Compound	Symmetry	Theory	Atomic volume [A^3/atom]
CuMnInSe3	Cm	r2SCAN+rVV10	24.3